| Compound | Symmetry | Functional | Remark | Result |
|---|---|---|---|---|
| orthorhombic ScHfRuIr | Imm2 | PET-OMat-S (machine-learned potential) | - | unit cell volume (8 atoms) 135.6 Å³ |
| Sr2Al2Si2PN5 | P1 | PET-OMAD-S (machine-learned potential) | - | unit cell volume (12 atoms) 164.6 Å³ |
| Mn2CrCGe | I4/mcm | DFT-PBEsol | doubtful | unit cell volume 214.6 Å³; number of atoms in the cell 20 |
| monoclinic CdHg₂Se₃ | Cc | DFT-PBEsol | - | unit cell volume (Z = 4) 686.4 Å³; volume per atom 28.60 Å³ |
| KLiBe2Sb2 | P-3m1 | MS0 | - | unit cell volume 133.9 Å³; number of atoms in the cell 6; volume per atom 22.31 Å³ |
| monoclinic BiAlO₃ | Cm | DFT-r2SCAN | - | unit cell volume 119.2 Å³; number of atoms in the cell 10; volume per atom 11.92 Å³ |
| TiTcC2 | P63/mmc | DFT-r2SCAN | - | unit cell volume (8 atoms) 79.04 Å³ |
| LiBaLaWO6 | Pc | DFT-HSE06 | - | unit cell volume (20 atoms) 263.0 Å³ |